| formula | symmetry | method | hyperbolic bandwidth [eV] | avg. Im ε_inter for λ from 800 to 2500 nm |
|---|---|---|---|---|
| Zr4RuRh3 | I4/mmm | r2SCAN | 0.00 | 29 |